DFT results

[r2SCAN with HSE06 band edges] LiBeP (P4/nmm), Be on Li's site, in the growth that favours it most: formation energy ΔEf with the Fermi level at the center of the bandgap = 1.33 eV
[r2SCAN+rVV10 with HSE06 band edges] Rb₂Te₃ (Pnma, orthorhombic), fluorine-on-tellurium substitution, site 4c at 0.24 0.25 0.78, in the growth that favours it most: formation energy ΔEf with the Fermi level at the center of the bandgap = 1.30 eV
[r2SCAN with HSE06 band edges] RhF₃ (R3̄c, rhombohedral), chlorine-on-fluorine substitution, in the growth that favours it most: formation energy ΔEf with the Fermi level at the center of the bandgap = 0.70 eV
[r2SCAN+rVV10 with HSE06 band edges] Rb₂Hg₃S₄ (Ibam, orthorhombic), vacancy on the rubidium sublattice, in the growth that favours it most (remark: further charges may be stable): formation energy ΔEf with the Fermi level at the center of the bandgap = 0.53 eV
[r2SCAN with HSE06 band edges] AlVO₄ (C2/m, monoclinic), interstitial hydrogen, in the growth that favours it most: formation energy ΔEf with the Fermi level at the center of the bandgap = -0.25 eV
[r2SCAN+rVV10 with HSE06 band edges] CdSbP (C2, monoclinic), selenium-on-phosphorus substitution, in the growth that favours it most: formation energy ΔEf with the Fermi level at the center of the bandgap = 0.94 eV
[r2SCAN with HSE06 band edges] ScVO2(SeO3)2 (P21/c), interstitial V, in the growth that favours it most: formation energy ΔEf with the Fermi level at the center of the bandgap = 3.68 eV
[r2SCAN+rVV10 with HSE06 band edges] C₁₀H₆N₂O₄ (P1̄, triclinic), vacancy on the oxygen sublattice, site 2i at 0.29 0.43 0.92, in equilibrium with the phases into which the crystal would decompose (remark: Its formation energy is below zero at every Fermi level, so either the crystal takes up this defect in bulk, or a competing phase that would limit it isn't listed): formation energy ΔEf with the Fermi level at the center of the bandgap = -0.45 eV
[r2SCAN with HSE06 band edges] wurtzite BP (P6₃mc, hexagonal), vacancy on the boron sublattice, in the growth that favours it most (remark: further charges may be stable): formation energy ΔEf with the Fermi level at the center of the bandgap = 3.07 eV
[r2SCAN with HSE06 band edges] Ba₂AgSi₃ (Fddd, orthorhombic), antimony-on-silicon substitution, site 16f at 0.12 0.47 0.12, in the growth that favours it most: formation energy ΔEf with the Fermi level at the center of the bandgap = 0.70 eV
[r2SCAN+rVV10 with HSE06 band edges] V₂O₅ (Cmcm, orthorhombic), interstitial hydrogen, in equilibrium with the phases into which the crystal would decompose (remark: further charges may be stable): formation energy ΔEf with the Fermi level at the center of the bandgap = 0.07 eV
[r2SCAN with HSE06 band edges] IrSbS (Pbca, orthorhombic), chlorine-on-sulfur substitution, in the growth that favours it most (remark: further charges may be stable): formation energy ΔEf with the Fermi level at the center of the bandgap = 1.14 eV
[r2SCAN with HSE06 band edges] Sn(SeO3)2 (P21/c), O vacancy, site 4e at 0.28 0.16 0.2, in the growth that favours it most: formation energy ΔEf with the Fermi level at the center of the bandgap = 1.69 eV
[r2SCAN+rVV10 with HSE06 band edges] Ca₅Bi₃F (I4/mcm, tetragonal), oxygen-on-bismuth substitution, site 8h at 0.34 0.84 0, in the growth that favours it most: formation energy ΔEf with the Fermi level at the center of the bandgap = 2.00 eV
[r2SCAN with HSE06 band edges] Ag₂MgSnS₄ (P4̄2m, tetragonal), vacancy on the silver sublattice, in the growth that favours it most (remark: further charges may be stable): formation energy ΔEf with the Fermi level at the center of the bandgap = 0.70 eV
[r2SCAN with HSE06 band edges] Ag₃PS₄ (Pmn2₁, orthorhombic), nickel-on-silver substitution, site 4b at 0.22 0.3 0.45, in the growth that favours it most: formation energy ΔEf with the Fermi level at the center of the bandgap = 0.85 eV
[r2SCAN with HSE06 band edges] A-type Y₂O₃ (P3̄m1, trigonal), carbon-on-oxygen substitution, site 1a at 0 0 0, in the growth that favours it most (remark: further charges may be stable): formation energy ΔEf with the Fermi level at the center of the bandgap = 2.81 eV
[r2SCAN+rVV10 with HSE06 band edges] BaB2Se4 (Cc), interstitial Ba, in the growth that favours it most (remark: further charges may be stable): formation energy ΔEf with the Fermi level at the center of the bandgap = 4.28 eV
[r2SCAN with HSE06 band edges] La₂SiO₅ (C2/c, monoclinic), phosphorus-on-silicon substitution, site 8f at 0.17 0.4 0.56, in the growth that favours it most (remark: further charges may be stable): formation energy ΔEf with the Fermi level at the center of the bandgap = -0.65 eV
[r2SCAN with HSE06 band edges] bixbyite Lu₂O₃, interstitial hydrogen, in the growth that favours it most: formation energy ΔEf with the Fermi level at the center of the bandgap = 1.01 eV
[r2SCAN+rVV10 with HSE06 band edges] AgMgGaSe₃ (Cm, monoclinic), vacancy on the gallium sublattice, in the growth that favours it most (remark: further charges may be stable): formation energy ΔEf with the Fermi level at the center of the bandgap = 1.79 eV
[r2SCAN with HSE06 band edges] ScTiSbO₆ (P3̄1c, trigonal), interstitial hydrogen, in the growth that favours it most (remark: further charges may be stable): formation energy ΔEf with the Fermi level at the center of the bandgap = -0.48 eV
[r2SCAN+rVV10 with HSE06 band edges] ordered Cd₀.₇₅Zn₀.₂₅Te (P4̄3m, cubic), vanadium-on-zinc substitution, in the growth that favours it most: formation energy ΔEf with the Fermi level at the center of the bandgap = 1.07 eV
[r2SCAN+rVV10 with HSE06 band edges] 2H-WS₂, tungsten self-interstitial, in the growth that favours it most (remark: further charges may be stable): formation energy ΔEf with the Fermi level at the center of the bandgap = 3.66 eV
[r2SCAN with HSE06 band edges] Sr₆SnO₈ (Fm3̄m, cubic), fluorine-on-oxygen substitution, site 24e at 0.21 0 0, in the growth that favours it most: formation energy ΔEf with the Fermi level at the center of the bandgap = -0.46 eV
[r2SCAN with HSE06 band edges] Be2Sn2As3P (C2), Sn on Be's site, in the growth that favours it most (remark: further charges may be stable): formation energy ΔEf with the Fermi level at the center of the bandgap = 1.28 eV
[r2SCAN with HSE06 band edges] TiGeO₄ (Cmmm, orthorhombic), nitrogen-on-oxygen substitution, site 4h at 0.2 0 0.5, in the growth that favours it most: formation energy ΔEf with the Fermi level at the center of the bandgap = 3.05 eV
[r2SCAN with HSE06 band edges] Mg5Se4S (Immm), F on Se's site, site 4j at 0.5 0 0.3, in the growth that favours it most: formation energy ΔEf with the Fermi level at the center of the bandgap = 0.33 eV
[r2SCAN+rVV10 with HSE06 band edges] ordered Hf₀.₇₅Zr₀.₂₅S₂ (R3̄m, rhombohedral), iron-on-hafnium substitution, in the growth that favours it most: formation energy ΔEf with the Fermi level at the center of the bandgap = 1.49 eV
[r2SCAN with HSE06 band edges] Sr₉Cu₂Zn₄O₁₄ (C2/m, monoclinic), strontium on the zinc site, site 4i at 0.4 0 0.46, in the growth that favours it most: formation energy ΔEf with the Fermi level at the center of the bandgap = 1.49 eV
[r2SCAN with HSE06 band edges] KErO2 (R-3m), C on O's site, in the growth that favours it most (remark: further charges may be stable): formation energy ΔEf with the Fermi level at the center of the bandgap = 4.51 eV
[r2SCAN with HSE06 band edges] SrCu₂GeSe₄ (Ama2, orthorhombic), nitrogen-on-selenium substitution, site 4b at 0.25 0.05 0.25, in the growth that favours it most (remark: further charges may be stable): formation energy ΔEf with the Fermi level at the center of the bandgap = 2.62 eV